Simulation summary

Task: estimate the LDA result for monoclinic Au3TlO6 (space group #12).
Answer: cell volume (20 atoms) 274.1 Å³

Task: estimate the SevenNet-0 (machine-learned potential) result for cubic AlBiH6 (space group #225).
Answer: cell volume V 410.4 Å³ and number of formula units Z 4